Computed values

Crystal, Symmetry, Theory, States at the Fermi level [per eV per atom]
MgAg2Ga6, "P21/c, #14", DFT (r2SCAN), 0.32
CaIr2Ga9, "P6/mmm, #191", DFT (r2SCAN), 0.15
Ba3FeSb2O9, "C2/m, #12", r2SCAN+U, 0.079
Sr2ScHfO6, "C2/m, #12", DFT (r2SCAN), 0.64
ZrRuP, "Pnma, #62", DFT (r2SCAN), 0.60
Sc2Mg, "P-3m1, #164", DFT (r2SCAN), 0.56
Nb4V2Si3C3, C2/c, DFT (r2SCAN), 0.45
V2Pd9Au, "P4/mmm, #123", DFT (r2SCAN), 0.89
Sc2NiRh, "P4/mmm, #123", DFT (r2SCAN), 0.54
Rh8Ir2Pt, "C2/m, #12", DFT (r2SCAN), 1.16
HfMnZn17, "R3m, #160", DFT (r2SCAN), 0.22
Yb2MgSe4, Fd-3m, r2SCAN+rVV10, 0.32
Zr2CuSi2, "C2/m, #12", DFT (r2SCAN), 0.42
HfNi15Si4, "P4/mmm, #123", DFT (r2SCAN), 0.46
RhCu5Zn2, "Pbam, #55", DFT (r2SCAN), 0.30
ThGeS, "I4/mmm, #139", DFT (r2SCAN), 0.22
Y10In3As3, "P-62m, #189", DFT (r2SCAN), 0.35
Ba2Cu3RhF12, "R-3m, #166", r2SCAN+U, 0.46
LaYMg2Ni8, "R3m, #160", DFT (r2SCAN), 0.58
Ag5AuGa2, "Immm, #71", DFT (r2SCAN), 0.29
VFe8, "I4/mmm, #139", DFT (r2SCAN), 0.55
Y3Au2Al3, P-62m, DFT (r2SCAN), 0.56
Zr3Ni8Ga, R3m, DFT (r2SCAN), 0.66
MgSnBi2, "I-42d, #122", r2SCAN+rVV10, 0.002